Computed values

Compound & Space group & Method & Result \\
\hline
YTi5 & P-62m & DFT-r2SCAN & net magnetic moment μ 0.00 μB/atom \\
double perovskite Eu2HoTaO6 & - & DFT-r2SCAN & root mean square displacement (RMSD) of Ta along the crystallographic a axis at 298 K 0.059 Å; root-mean-square displacement of tantalum atoms along b at 298 K 0.057 Å; rms vibrational amplitude of tantalum in the c direction at 298 K 0.056 Å; root mean square displacement (RMSD) of O along the crystallographic a axis at 298 K 0.088 Å; root-mean-square displacement of oxygen atoms along b at 298 K 0.089 Å; rms vibrational amplitude of oxygen in the c direction at 298 K 0.089 Å \\